First-principles data

Within DFT (r2SCAN), LaBiO3 in R3c is found to have a magnetic moment per formula unit of 0.00 μB.

rhombohedral PbNi(SeO₄)₂ in R-3 was studied in r²SCAN+U, where its magnetic moment per formula unit equals 2.00 μB.

rhombohedral CoPd in R-3m was studied in AM05, where its magnetic moment per formula unit equals 2.13 μB.

rhombohedral cesium tetratellurite in R3m was studied in DFT (r2SCAN), where its magnetic moment per formula unit equals 0.00 μB.

tetragonal Hf₃NiRu₂ in P4/mmm was studied in DFT (r2SCAN), where its magnetic moment per formula unit equals 0.00 μB.

tetragonal Tl₂HgF₂ in I4/mmm was studied in optB86b-vdW, where its magnetic moment per formula unit equals 0.00 μB.

Within DFT (r2SCAN), cubic Gd₂AgTl in Fm-3m is found to have a magnetic moment per formula unit of 0.00 μB.

monoclinic Mn₂CoBi₃S₆ in C2/m was studied in DFT-PBEsol (remark: another spin order may be lower), where its magnetic moment per formula unit equals 4.09 μB.

CoPt2Zn in P4mm was studied in DFT (LDA) (remark: another spin order may be lower), where its magnetic moment per formula unit equals 1.77 μB.

Within r²SCAN+rVV10, antiperovskite Ca₃SnO in Pm-3m is found to have a magnetic moment per formula unit of 0.00 μB.

Within r²SCAN+rVV10, KSbO3-type potassium bismuthate is found to have a magnetic moment per formula unit of 0.00 μB.

Within hybrid DFT (HSE06), orthorhombic MnCo₄Al₂In in Pmmm (remark: another spin order may be lower) is found to have a magnetic moment per formula unit of 9.71 μB.

tetragonal dipalladium silicide in I4/mmm was studied in DFT (r2SCAN), where its magnetic moment per formula unit equals 0.00 μB.

MnSbO3 in R3m was studied in revTPSS (remark: another spin order may be lower), where its magnetic moment per formula unit equals 4.0 μB.

Within vdW-DF3-opt2, hexagonal Nd₃Ni₁₃B₂ in P6/mmm (remark: 4f moments left out) is found to have a magnetic moment per formula unit of 1.10 μB.

YHf2TiN4 in P63/mmc was studied in DFT (r2SCAN), where its magnetic moment per formula unit equals 0.00 μB.

Within DFT (LDA), cubic MoMnIrGe in F-43m is found to have a magnetic moment per formula unit of 2.14 μB.

Within DFT (r2SCAN), trigonal Yb₃Co₂H₁₂ in P-3m1 is found to have a magnetic moment per formula unit of 0.02 μB.

monoclinic CoPt₂Ni₈ in C2/m was studied in DFT-PBEsol (remark: another spin order may be lower), where its magnetic moment per formula unit equals 7.55 μB.

Within r²SCAN+rVV10, monoclinic NaDyCl₄ in P2/c (remark: 4f moments left out) is found to have a magnetic moment per formula unit of 0.00 μB.

Within HSE06+D3, hexagonal phosphorus(V) iodide in P6₃/mmc is found to have a magnetic moment per formula unit of 0.00 μB.

Within DFT-PBE, L10 CrPt in P4/mmm is found to have a magnetic moment per formula unit of 0.00 μB.

K6Fe2O5 in Cm was studied in SOGGA, where its magnetic moment per formula unit equals 0.00 μB.

orthorhombic Mn₂IrB₂ in Cmmm was studied in hybrid DFT (HSE06) (remark: other calculations of this phase find no net moment), where its magnetic moment per formula unit equals 7.75 μB.

hexagonal KAuPo in P6₃/mmc was studied in r²SCAN+rVV10, where its magnetic moment per formula unit equals 0.00 μB.

monoclinic Ba₂Cu₂NpSe₅ in C2/m was studied in r²SCAN+rVV10, where its magnetic moment per formula unit equals 0.00 μB.

Within hybrid DFT (HSE06), beta-Fe₂O(PO₄) is found to have a magnetic moment per formula unit of 0.00 μB.

Within DFT (r2SCAN), monoclinic Hf₃Zr₂Ni₂ in C2/m is found to have a magnetic moment per formula unit of 0.00 μB.

Within AM05, orthorhombic dimanganese trioxide in Pbca (remark: in its own antiferromagnetic order) is found to have a magnetic moment per formula unit of 0.00 μB.

Within DFT (r2SCAN), CaIrO3 in Cmcm (remark: the magnetic order is undecided) is found to have a magnetic moment per formula unit of 0.00 μB.

tetragonal Hf₄FeIr₃ in I4/mmm was studied in DFT (r2SCAN), where its magnetic moment per formula unit equals 2.01 μB.

YHfAg6 in P4mm was studied in DFT (r2SCAN) (remark: the magnetic order is undecided), where its magnetic moment per formula unit equals 0.00 μB.